Calculated properties

Within SevenNet-0 (machine-learned potential), Al₂La₂O₂Se₃S (space group Pmc2₁, #26) (on the lattice of La2Ga2O2Se3S) is found to have a frequency of the lowest Γ-point optical mode (negative values denote imaginary frequencies) of 41.91 cm^-1.

Within r2SCAN, Cd₁₂Au₇K₂ (space group P6̄, #174) is found to have a theoretical energy band gap of 0.00 eV.

V₂PuNa₃Se₆ (space group C2/m, #12) was studied in r2SCAN, where its size of the spin moment per plutonium atom with spin-orbit interaction included equals 4.23 Bohr magnetons, its size of the spin moment per vanadium atom with spin-orbit interaction included equals 2.18 Bohr magnetons and its net spin magnetisation including spin-orbit coupling equals 8.86 μB per formula unit.

Within r²SCAN+rVV10, AuRb₂CsO (space group P4/mmm, #123) is found to have an average atomic basin volume of cesium from Bader analysis of 37.8 Å3, an average atomic basin volume of rubidium from Bader analysis of 29.6 Å3, an average atomic basin volume of gold from Bader analysis of 53.1 Å3 and an average atomic basin volume of oxygen from Bader analysis of 19.9 Å3.